First-principles data

compound, symmetry, method, result
PaZrCo, "Fddd, orthorhombic", r²SCAN, cell volume (Z = 16) 910.6 Å³
Ni4Ta2O9, "P-3c1, trigonal", r2SCAN+U, cell volume (30 atoms) 318.0 Å³